K2Ni2PuS4 [C2/m] by r2SCAN => unit-cell volume 397.6 Å³, number of formula units Z 2
Pt3S2Se4 [C2/m] by r2SCAN+D3(BJ)-ATM (remark: doubtful: it relaxed to a cell whose proportions differ from the given one's by over 8%) => unit-cell volume 376.6 Å³, number of formula units Z 2
Ba2O5Sc2 [P4/mmm] by SCAN+rVV10 => unit-cell volume 140.2 Å³, number of formula units Z 1
TiNi2 [P63/mmc] by r2SCAN+rVV10 => unit-cell volume (12 atoms) 145.4 Å³
NiS3 [P21/m] by PBE => unit-cell volume 199.0 Å³, number of atoms in the cell 8
AlSe6WY [P312] by PET-MAD-S 1.6 (machine-learned potential) => unit-cell volume (Z = 1) 222.1 Å³, volume per atom 24.68 Å³
HfN3TiZr [C2] by SevenNet-0 (machine-learned potential) => unit-cell volume 135.6 Å³, number of formula units Z 2
hafnium disilicide [Fddd] by PBEsol => unit-cell volume 378.0 Å³, number of atoms in the cell 24
MoRu5Al4 [P4/mmm] by r2SCAN => unit-cell volume 135.6 Å³, number of atoms in the cell 10
Ca2PdPt5Al4 [Cmmm] by PBEsol => unit-cell volume (24 atoms) 418.0 Å³
21R-silicon carbide by rev-vdW-DF2 => unit-cell volume (hexagonal axes) 438.5 Å³, number of formula units Z 21, volume per atom 10.44 Å³
K2O4PbTi [I-4m2] by PBE => unit-cell volume 255.8 Å³, number of atoms in the cell 16, volume per atom 15.99 Å³